Computed values

DFT-PBEsol run on Li₃NbO₈ (space group I4̄2m) finished: volume of the conventional unit cell = 251.2 Å³, number of formula units Z = 2
LAK run on ScPtCuSn (space group F-43m) finished: volume of the conventional unit cell (16 atoms) = 281.8 Å³, volume per atom = 17.61 Å³
DFT (r2SCAN) run on KAl₂SbO₆ (space group C2/m) finished: volume of the conventional unit cell = 286.6 Å³, number of formula units Z = 2, volume per atom = 14.33 Å³
DFT (LDA) run on AgAuHg₂S₂ (space group P1̄) (remark: doubtful: it relaxed to a cell whose proportions differ from the given one's by over 8%) finished: volume of the conventional unit cell (Z = 1) = 124.4 Å³